According to GGA-PBEsol, the (131) surface of Hf4PdCu (space group Cmmm) has a WF of 4.04 eV. At the r²SCAN level, the Ni2Ta3(110) surface (space group I4/mmm, No. 139) (NM calculation) shows a WF of 4.71 eV. At the HSE level, the AlAg3(100) surface (space group C2/m, No. 12) (10.0 Å thick film) shows a WF of 4.15 eV. At the r²SCAN level, the (001) surface of Si6O11S2 (space group C2) shows a WF of 7.41 eV. According to vdW-DF-cx, the Al2Ni(100) surface (space group Immm, No. 71) (6.2 Å thick film) has a WF of 4.37 eV. According to HISS, the L12 Rh3Sc(311) surface (3.5 Å thick film) has a WF of 3.84 eV. At the r²SCAN level, the (0001) surface of Ti5Si2C3 (space group R-3m) (ending in Si over Ti and C) shows a WF of 5.03 eV. According to r²SCAN, the (0001) surface of La2Ni2GeSi (space group P-6m2) (ending in La over NiSi) has a WF of 3.20 eV. According to DFT-LDA, the Ni3Fe2Mn(100) surface (space group C2/m, No. 12) (3.7 Å thick film) has a WF of 4.21 eV. At the r²SCAN level, the AlRh2Sc(111) surface (space group Fm-3m, No. 225) (outermost layer half a layer of Sc, subsurface Rh) shows a WF of 3.02 eV. According to r²SCAN, the SnAuGd(10-12) surface (space group P63mc, No. 186) (outermost layer Au, subsurface Sn) has a WF of 3.75 eV. At the r²SCAN level, the InZn2Ti2(041) surface (space group Cmmm, No. 65) shows a WF of 4.18 eV. At the r²SCAN level, the GaCa(010) surface (space group Cmcm, No. 63) (outermost layer Ca, subsurface Ga) shows a WF of 2.72 eV. According to HSE, the (110) surface of Ti3NSe (space group Cmcm) (12.2 Å film) has a WF of 3.50 eV. According to r²SCAN, the SnTe5(10-2) surface (space group P2/m, No. 10) has a WF of 4.74 eV. According to HSE, the (010) surface of ScZr5N6 (space group C2/m) (14.5 Å film) has a WF of 2.35 eV. According to GGA-PBEsol, the (100) surface of Ca2Cu2Ga (space group Immm) (8.5 Å film) has a WF of 3.19 eV. At the HSE level, the Hf3PTe3(010) surface (space group P21/m, No. 11) (5.7 Å thick film) shows a WF of 4.45 eV. At the GGA-PBEsol level, the Ni2ScP2(100) surface (space group I4/mmm, No. 139) (5.6 Å thick film) shows a WF of 4.40 eV. At the r²SCAN level, the Al2CoHo(130) surface (space group Cmcm, No. 63) (NM calculation) shows a WF of 3.67 eV. According to r²SCAN+SOC, the Au4TiMg(110) surface (space group P4/mmm, No. 123) (4.8 Å thick film) has a WF of 4.59 eV. According to r²SCAN, the GaCuRh2(100) surface (space group Fm-3m, No. 225) (outermost layer CuGa, subsurface 2 Rh) has a WF of 4.02 eV. According to r²SCAN, the AlZn2LaGe(001) surface (space group P4/nmm, No. 129) (outermost layer half a layer of Ge, subsurface La) has a WF of 4.12 eV. According to r²SCAN, the (101) surface of Zr4NiGa (space group P4/mcc) (4.1 Å film) has a WF of 3.58 eV. According to r²SCAN, the (101) surface of NaV3(PO4)3 (space group Ima2) (ending in O over V and 5 O) has a WF of 5.63 eV. At the r²SCAN level, the InCo2Tb(100) surface (space group Pmma, No. 51) (outermost layer Co, subsurface TbCoIn) shows a WF of 4.04 eV. At the GGA-PBEsol level, the CrAgTe2(11-20) surface (space group R-3m, No. 166) (5.9 Å thick film) shows a WF of 4.82 eV. According to r²SCAN, the AlNb3C(130) surface (space group Cmcm, No. 63) (outermost layer Al, subsurface 3 Nb) has a WF of 4.41 eV. According to r²SCAN, the (101) surface of GdCoC (space group P42/mmc) (ending in Gd over CoC2) has a WF of 2.66 eV. According to r²SCAN, the Ag2GdSi2(112) surface (space group I4/mmm, No. 139) (outermost layer Si, subsurface GdAg2) has a WF of 4.29 eV. According to r²SCAN, the (110) surface of Cr3Ge (space group Pm-3n) (ending in Ge over Cr) has a WF of 4.88 eV. According to r²SCAN, the Mo2Ta2C3(31-1) surface (space group C2/m, No. 12) (outermost layer Mo, subsurface Ta2C3) has a WF of 3.89 eV.